When orthorhombic MnLa2As2S in Cmcm is calculated with DFT (r2SCAN), the magnetic moment is 0.00 μB per atom.
We ran DFT (r2SCAN) on monoclinic FeNiLiO4 in C2/m and found that its magnetic moment is 0.43 μB per atom.
When rhombohedral SnCu4P10 in R3m is calculated with DFT (r2SCAN), the magnetic moment is 0.00 μB per atom.
When orthorhombic SiB2N3 in Imm2 is calculated with DFT (r2SCAN), the magnetic moment is 0.00 μB per atom.
We ran r2SCAN+rVV10 on KIn2C4 in P6/mmm and found that its magnetic moment is 0.00 μB per atom.
When cubic Laves phase Al2Lu is calculated with DFT (r2SCAN), the magnetic moment is 0.00 μB per atom.
When orthorhombic Ta2NaRbO6 in Pmm2 is calculated with DFT (PBEsol), the magnetic moment is 0.00 μB per atom.
When Ca6Ni2Si in P-3m1 is calculated with DFT (r2SCAN), the magnetic moment is 0.00 μB per atom.
When orthorhombic Fe4CsS4I in Cmmm is calculated with DFT (r2SCAN), the magnetic moment is 0.00 μB per atom.
We ran DFT (PBE) on UCu5 in F-43m and found that its magnetic moment is 0.00 μB per atom.
We ran r2SCAN+rVV10 on rhombohedral Bi2Sn2BaSb2 in R-3m and found that its magnetic moment is 0.00 μB per atom.
When tetragonal BaRbOF in P4/mmm is calculated with r2SCAN+rVV10, the magnetic moment is 0.00 μB per atom.